DFT results

* Ga₇Zn₂V₃ (space group No. 123): r2SCAN (remark: the magnetic order is undecided) total magnetization 0.50 μB per formula unit